DFT results

formula; space group; theory; result
SrPb2O2Br2; #12; r2SCAN+rVV10; "hole mass (at 13° from the normal to the ab plane) 2.4 m_e; hole mass (along b) 5.9 m_e; hole mass (at 13° from a) 25 m_e"
Ho2CuB4O10; #14; r2SCAN; "hole mass (along a) 26 m_e; hole mass (along b) 32 m_e"
C12H19NOZn; #2; r2SCAN+rVV10; "hole mass (at 9° from [1−1−1]) 2.5 m_e; hole mass (at 20° from [110]) 8.9 m_e; hole mass (at 24° from [101]) 19 m_e"
Np2Zr2O5Se2; #139; r2SCAN; hole mass (in the ab plane) 2.9 m_e
Cs3SrCd2Br9; #164; r2SCAN+rVV10; "hole mass (in the ab plane) 2.0 m_e; hole mass (along c) 2.4 m_e"
C16H24Cl4N2Pd; C2; r2SCAN+rVV10; "hole mass (along a) 3.8 m_e; hole mass (along b) 10 m_e"
EuYAgTe3; #63; r2SCAN+rVV10; hole mass (along a) 17 m_e
C4H8B8N2; C2/c; r2SCAN+rVV10; "hole mass (at 6° from a) 1.1 m_e; hole mass (along b) 2.7 m_e; hole mass (at 6° from the normal to the ab plane) 12 m_e"
Cs2AgNdI6; P-3m1; r2SCAN+rVV10; "hole mass (in the ab plane) 1.3 m_e; hole mass (along c) 4.0 m_e"
CsSb(AsO4)2; #147; r2SCAN; "hole mass (in the ab plane) 9.3 m_e; hole mass (along c) 2.5 m_e"
IrBrCl6; #15; r2SCAN+rVV10; "hole mass (along b) 2.0 m_e; hole mass (at 8° from the normal to the bc plane) 4.7 m_e; hole mass (at 8° from c) 16 m_e"
RbNaCd3S4; #8; r2SCAN+rVV10; "hole mass (along b) 0.58 m_e; hole mass (at 3° from a) 31 m_e"
GdFeON; #29; r2SCAN; "hole mass (along a) 3.3 m_e; hole mass (along c) 5.7 m_e; hole mass (along b) 45 m_e"
gadolinium oxyfluoride; #166; r2SCAN; hole mass (in the ab plane) 2.1 m_e
Na2AgPmBr6; R3; r2SCAN+rVV10; "hole mass (in the ab plane) 4.4 m_e; hole mass (along c) 3.2 m_e"
BaHfGeO5; C2/c; r2SCAN; "hole mass (along c) 0.52 m_e; hole mass (normal to the bc plane) 24 m_e; hole mass (along b) 32 m_e"